Computed values

At the r2SCAN, for one domain at 0 K level, Li2BaSnS4 (I-42m, tetragonal) shows a magnitude of the longitudinal piezoelectric coefficient d_33 along c of 0.0 pC/N.

At the r2SCAN, for one domain at 0 K level, SrAlHO2 (Ima2, orthorhombic) shows a magnitude of the longitudinal piezoelectric coefficient d_33 along c of 15.3 pC/N.

At the r2SCAN, for one domain at 0 K level, LuCuS2 (R3m, rhombohedral) shows a magnitude of the longitudinal piezoelectric coefficient d_33 along c of 2.2 pC/N.

According to r2SCAN, for one domain at 0 K, HF (Cmc21) has a magnitude of the longitudinal piezoelectric coefficient d_33 along c of 16.2 pC/N.